## Ir4MnNb3 (Pmma, no. 51)
r2SCAN results
electrons per atom (filled shells, Nb 4d): 4.2
band centre from the Fermi level (filled shells, Nb 4d): -2.96 eV
electrons per atom (filled shells, Mn 3d): 5.5
band centre from the Fermi level (filled shells, Mn 3d): -3.04 eV
electrons per atom (filled shells, Ir 5d): 7.9
band centre from the Fermi level (filled shells, Ir 5d): -3.32 eV